Calculated properties

| Formula | Symmetry | Method | Result |
|---|---|---|---|
| Mg4 Sc1 Sr1 | F-43m | DFT (r2SCAN) | unscreened plasma energy of free electrons 3.64 eV; lowest plasmon 10.33 eV; sunlight absorbed by an opaque piece 34 %; daylight through a 10 nm film 31 %; mean interband ε2 from 800 to 2500 nm 42 |
| ScIr3B3 | P63/m | DFT (r2SCAN) | unscreened plasma energy of free electrons 4.07 eV; least unscreened plasma energy over polarisations 2.08 eV; sunlight absorbed by an opaque piece 44 %; daylight through a 10 nm film 24 %; width of hyperbolic range 0.00 eV; mean interband ε2 from 800 to 2500 nm 34 |
| YNi4Al8 | I4/mmm | DFT (r2SCAN) | unscreened plasma energy of free electrons 4.33 eV; least unscreened plasma energy over polarisations 3.99 eV; lowest plasmon 17.26 eV; sunlight absorbed by an opaque piece 42 %; daylight through a 10 nm film 25 %; width of hyperbolic range 0.00 eV |
| Y5Pd2Bi | I4/mcm | DFT (r2SCAN) | unscreened plasma energy of free electrons 1.90 eV; lowest plasmon 12.79 eV; plasmonic quality −ε1/ε2 at 633 nm 0.28; sunlight absorbed by an opaque piece 47 %; daylight through a 10 nm film 42 %; width of hyperbolic range 0.00 eV |
| N1 W2 | P6_3/mmc | DFT (r2SCAN) | unscreened plasma energy of free electrons 5.59 eV; least unscreened plasma energy over polarisations 5.48 eV; sunlight absorbed by an opaque piece 48 %; daylight through a 10 nm film 27 %; width of hyperbolic range 0.00 eV; mean interband ε2 from 800 to 2500 nm 14 |
| GdOs2Al2B | P4/mmm | DFT (r2SCAN) | unscreened plasma energy of free electrons 3.52 eV; least unscreened plasma energy over polarisations 3.32 eV; lowest plasmon 15.24 eV; sunlight absorbed by an opaque piece 52 %; daylight through a 10 nm film 38 %; width of hyperbolic range 0.00 eV |
| Ba1 Pd2 Sb2 | P4/nmm | DFT (r2SCAN) | unscreened plasma energy of free electrons 4.07 eV; least unscreened plasma energy over polarisations 1.75 eV; plasmonic quality −ε1/ε2 at 633 nm 0.66; sunlight absorbed by an opaque piece 42 %; daylight through a 10 nm film 58 %; mean interband ε2 from 800 to 2500 nm 28 |
| SrNiPtGe2 | I-4m2 | DFT (r2SCAN) | unscreened plasma energy of free electrons 5.08 eV; least unscreened plasma energy over polarisations 4.86 eV; lowest plasmon 14.13 eV; plasmonic quality −ε1/ε2 at 633 nm 0.01; sunlight absorbed by an opaque piece 43 %; daylight through a 10 nm film 40 % |